DFT (r2SCAN) gives Co3RuNi4Si4 (P-1) ((100)-plane biaxial strain: +2%) a longest Si bond length in the first coordination shell of 2.935 Å and a strain perpendicular to the (100) plane of -1.639 %.
DFT (r2SCAN) gives ordered SrSn0.75Si0.25 (Pmm2) (-3% uniaxial deformation along [001]) a longest Si bond length in the first coordination shell of 2.776 Å and an average Poisson strain of 0.654 %.